Calculated properties

## TbTi2Ga4(101) [#139]
the study of adsorption in HSE06 (starting from r2SCAN's structures) results
N adsorption energy (HSE06): -1.29 eV

## SrRuO3 (SRO) [#12], calculated at 300 K
DFT (r2SCAN) results
phononic part of the thermal conductivity: 11 W/m-K
isotope-pure lattice thermal conductivity (LTC): 11 W/m-K
lattice thermal conductivity at a grain size of 100 nm: 6.9 W/m-K
phonon thermal diffusivity: 4.2 mm²/s
constant-volume volumetric heat capacity ρc_v: 2.50 MJ/(m³ K)
anharmonic phonon linewidth as a percentage of phonon frequency (weighted by heat capacity): 1.3
experiment: SrRuO3 (perovskite, Pnma): thermal conductivity 5.97 W/(m K)

## Na4HgBr4 [#87]
hybrid DFT (HSE06) results
calculated band gap: 4.94 eV

## LaPdAgSi2 [#119]
DFT (r2SCAN) results
G: 57.7 GPa
Young's modulus: 148 GPa
negative ratio of transverse to axial strain: 0.28
ρ_calc: 7.17 g cm⁻³
hydrostatic bulk modulus: 114 GPa
universal anisotropic index: 0.27

## PdInGa2 [Cmcm]
DFT (r2SCAN) results
G: 35.2 GPa
Young's modulus: 93.7 GPa
negative ratio of transverse to axial strain: 0.33
ρ_calc: 8.28 g cm⁻³
hydrostatic bulk modulus: 91.1 GPa
universal anisotropic index: 1.7

## Cs4La3AcTe8 [#166]
r2SCAN+rVV10 results
average Cs Bader charge: 0.76 e
average La Bader charge: 1.77 e
average Ac Bader charge: 1.92 e
average Te Bader charge: -1.29 e

## TiS (titanium monosulfide) [#194]
DFT (r2SCAN) results
imaginary dielectric function ε_2 (interband only) at 0.5 eV: 75
imaginary dielectric function ε_2 (interband only) at 0.75 eV: 51
imaginary dielectric function ε_2 (interband only) at 1 eV: 35
imaginary dielectric function ε_2 (interband only) at 1.25 eV: 29
imaginary dielectric function ε_2 (interband only) at 1.5 eV: 25
imaginary dielectric function ε_2 (interband only) at 2 eV: 18

## iron pyrite (FeS2), at the r²SCAN equilibrium geometry
LC-ωPBE results
calculated band gap: 7.24 eV

## YAuIn2 [I4/mmm]
DFT (r2SCAN) results
first-neighbor distance r(Au–In): 2.93 Å
first-neighbor distance r(Y–Au): 3.04 Å
first-neighbor distance r(Y–In): 3.24 Å

## Li6H5F [#12]
DFT (r2SCAN) results
VB1–VB2 splitting: 0.73 eV

## ScZnGa [#186]
DFT (r2SCAN) results
reflectance at 450 nm: 46 %
reflectance at 550 nm: 51 %
reflectance at 633 nm: 58 %
reflectance at 650 nm: 60 %

## BaAg2F8 [#82]
DFT (r2SCAN) results
G: 8.6 GPa
Young's modulus: 23.4 GPa
negative ratio of transverse to axial strain: 0.36
ρ_calc: 4.90 g cm⁻³
hydrostatic bulk modulus: 27.4 GPa
universal anisotropic index: 0.49

## LuNi2B2 [#15]
DFT (r2SCAN) results
absolute value of the nuclear quadrupole coupling constant of nickel: 9.87 MHz
highest NQR transition frequency for Ni: 5.53 MHz
EFG tensor eigenvalue V_zz for B: 0.87 ×10²¹ V/m²
asymmetry parameter η of the B EFG tensor: 0.59
absolute value of the nuclear quadrupole coupling constant of boron: 0.851 MHz
highest NQR transition frequency for B: 0.450 MHz

## La2PtCu3Sn4 [P-4m2]
DFT (r2SCAN) results
product of resistivity and electron mean free path along the least favourable axis: 24.6 ×10⁻¹⁶ Ω m²

## cubic Si(110) on rhombohedral BiAlO3(11-20)
r2SCAN+rVV10 results
shortest interatomic distance across the interface: 1.67 Å
interface dipole: 0.446 eV

## Cu2ZnSnSe4 (CZTSe) [#121], calculated at 300 K
DFT (r2SCAN) results
median mean free path of heat carriers: 200 nm
median speed of heat-carrying phonons: 2.2 km/s
τ_median of heat-conducting phonons: 100 ps